Crystal & Space group & Functional & Result \\
\hline
Al$_{3}$AsSb$_{2}$ & P3m1, trigonal & r2SCAN+rVV10 & volume of the unit cell 162.4 Å³; number of formula units Z 1; volume per atom 27.06 Å³ \\
perovskite YTiO3 & Pnma & GGA-PBE & cell volume (Z = 4) 233.6 Å³ \\
Mn2Fe5Ni & Amm2 & MEAM (force field) & unit-cell volume (Z = 2) 188.8 Å³; volume per atom 11.80 Å³ \\
BeHg$_{3}$SeTe$_{3}$ & Pmm2, orthorhombic & r²SCAN & cell volume (8 atoms) 242.9 Å³ \\
Mo$_{3}$RbS$_{3}$ & P6$_{3}$/m, hexagonal & r²SCAN & cell volume V 317.2 Å³; number of formula units Z 2 \\
Co$_{2}$BaO$_{4}$ & Ama2, orthorhombic & r²SCAN & unit cell volume 427.6 Å³; number of atoms in the cell 28 \\
LaYO2Te & I4mm & r²SCAN & volume of the conventional unit cell (10 atoms) 208.0 Å³ \\
SrGaAlTe2S2 & Pnc2 & r²SCAN & volume of the unit cell 407.2 Å³; number of atoms in the cell 14 \\
full-Heusler AlAu$_{2}$Sc & - & PET-OMAD-S (machine-learned potential) & unit cell volume (Z = 4) 275.1 Å³ \\
AgSbCl$_{6}$ & P4$_{2}$/m, tetragonal & r2SCAN+rVV10 & unit cell volume 404.0 Å³; number of atoms in the cell 16; volume per atom 25.25 Å³ \\
ordered Mg$_{0.25}$Hg$_{0.75}$Se$_{0.25}$Te$_{0.75}$ & Pmm2, orthorhombic & GGA-PBEsol & unit cell volume 260.3 Å³; number of atoms in the cell 8 \\
MnCdTe$_{2}$ & I$\bar{4}$2d, tetragonal & r2SCAN+rVV10 & unit cell volume 522.1 Å³; number of atoms in the cell 16 \\